DFT results

We ran r2SCAN+rVV10 on Fm-3m ZrC(100) on Pnma Ca3AsN(100) (remark: this method failed a lab check: work of separation) and found that its W_sep is 0.84 J/m2.
We ran DFT (r2SCAN) on La2OsPd in Amm2 and found that its density is 9.852 g/cm3.
When ordered ZnW0.5Mo0.5O3 in #14 is calculated with r2SCAN+U, the m*_DOS (electrons) is 0.84 mₑ, the effective density of states in the conduction band at room temperature is 1.9e+19 cm^-3, the gap to the next-higher conduction band in the same spin channel is 0.32 eV, the exchange splitting between the conduction band minima of the two spin channels is 0.60 eV, the hole effective mass m_h* is 3.6 mₑ and the valence-band density-of-states effective mass is 3.3 mₑ.
We ran r2SCAN with HSE06 band edges on tin replacing bismuth (SnBi) in AgBi3O10P2 in #1 (Wyckoff position 1a at (0.18, 0.59, 0.07), chemical potentials set by the host's decomposition phases) and found that its formation energy E_f of the defect with charge 0 for a Fermi level at the top of the valence band is 2.53 eV and its formation energy E_f of the defect with charge -1 for a Fermi level at the top of the valence band is 3.87 eV.
We ran TM on Ca2CuSi in Fm-3m and found that its volume is 21.7 Å^3/atom.
When PaI4F in #87 is calculated with r2SCAN+rVV10, the m*_DOS (electrons) is 26 mₑ, the effective density of states in the conduction band at room temperature is 3.4e+21 cm^-3, the CB1–CB2 separation is 0.11 eV, the hole effective mass m_h* is 3.2 mₑ, the valence-band density-of-states effective mass is 6.8 mₑ and the N_v at room temperature is 4.5e+20 cm^-3.
When GdSeO3Cl in #62 is calculated with r2SCAN shifted to the HSE06 gap, the lowest photon energy with direct absorption coefficient α_dir ≥ 1 μm⁻¹ is 6.16 eV, the calculated offset of the absorption onset above the band gap is 0.14 eV, the lowest photon energy with direct absorption coefficient α_dir ≥ 10 μm⁻¹ is 6.28 eV, the direct absorption coefficient at 589 nm is 0.00 per μm and the ideal PCE at 0.5 μm absorber thickness (direct transitions only) is 0.0 %.
When Al2GaZnAg in #11 is calculated with DFT (r2SCAN), the mean Bader effective charge Q_B of Ag is -0.87 e, the mean Bader effective charge Q_B of Zn is -0.12 e, the mean Bader effective charge Q_B of Ga is -0.50 e and the mean Bader effective charge Q_B of Al is 0.75 e.
When NiSi in P4/nmm is calculated with DFT (r2SCAN), the ΔE_f is -0.41 eV/atom. As measured, NiSi (Pnma) has a formation enthalpy of -20.5 kcal/mol (298 K, listed as formation energy).
When Bi4In15Sb in #123 is calculated with r2SCAN+rVV10, the spectral width of the indefinite-permittivity range is 0.00 eV and the absorptive part ε_2 of the interband dielectric function averaged from 800 to 2500 nm is 73.
When interstitial copper (Cu_i) in CuMgP in #62 is calculated with r2SCAN with HSE06 band edges, the charge-state transition level (+1/0) referenced to the VBM is 0.48 eV and the charge-state transition level (+1/0) under the CBM is 0.01 eV.
When Ag4SnSiS2Te4 in Cm is calculated with hybrid DFT (HSE06), the lattice constant a is 7.465 angstrom, the unit-cell parameter b is 13.38 angstrom, the c lattice constant is 6.899 angstrom, the density is 5.559 g/cm3, the average distance from each atom to its closest neighbor is 2.495 angstrom and the angle β between the conventional lattice vectors a and c is 91.75 °.
When Ag3Mg9Y in #12 is calculated with DFT (r2SCAN), the R at λ = 450 nm is 67 %, the R at λ = 550 nm is 66 %, the R at λ = 633 nm is 66 % and the R at λ = 650 nm is 66 %.
When Ni4Pt2FeMn in #115 ((1+1) SL) is calculated with SevenNet-0 (machine-learned potential), the B_0 is 146 GPa.
When ZrMgLiNaSe4 in #10 (-1.5% uniaxial deformation along [100]) is calculated with DFT (r2SCAN), the m_e* is 0.49 mₑ.
We ran GW (G0W0 from HSE06) on alpha-Al2O3 and found that its calculated bandgap is 10.00 eV. When it is measured, the band gap is 8.7 eV (α, single crystal).